1. Ba8CoTi3Si8O32 (P4): r2SCAN+U VB effective density of states at 300 K 1.1e+20 cm⁻³, ΔE to next VB (same spin) 0.03 eV, ΔE to VB top of opposite spin 0.07 eV
2. SnIrCoMg (F$\bar{4}$3m), 119Sn Mössbauer parameters: r2SCAN meta-GGA Sn isomer shift δ (vs. CaSnO$_3$ or SnO$_2$) 1.12 mm/s, nuclear quadrupole splitting of Sn 0.06 mm/s, V$_{zz}$(Sn) 0.59 ×10²¹ V/m², Sn quadrupolar asymmetry parameter η$_Q$ 0.99
3. Mo$_3$VTi$_2$ (Cmmm): r2SCAN meta-GGA intraband plasma frequency 5.92 eV, rms Fermi velocity ⟨v_F²⟩^(1/2) 3.71 ×10⁵ m/s, electrical resistivity times electron MFP 5.92 ×10⁻¹⁶ Ω m², ω$_p$,min 5.32 eV, largest principal plasma frequency 6.60 eV, ρλ product along the best axis 4.84 ×10⁻¹⁶ Ω m²
4. SnULi$_2$Se$_4$ (P2/m): r2SCAN meta-GGA electron effective mass m* 3.90 mₑ